DFT results

rutile TiO<sub>2</sub> (P4<sub>2</sub>/mnm)
functional: an independent-particle absorption spectrum (r2SCAN, shifted to G0W0's gap)
constringence: 15.8
variation of the optical absorption onset with polarisation: 0.06 eV
maximum theoretical power conversion efficiency (PCE) of a solar absorber layer 500 nm thick: 0.4 %
optical absorption coefficient α at 315 nm: 2.01 per μm
birefringence at 315 nm: 0.377
RI at 315 nm: 3.33
measured: size of the birefringence 0.287 (rutile, visible), refractive index 2.9 (rutile, larger of the two principal indices)

TlAsF6 (R-3), gap: HSE06, wavelength: 589, thickness: 500
functional: an independent-particle absorption spectrum (r2SCAN, shifted to HSE06's gap)
constringence: 49.7